Simulation summary

Q: What does r²SCAN give for Mn₁₅Co (No. 65) (remark: doubtful)?
A: The net moment is 1.37 μB per atom.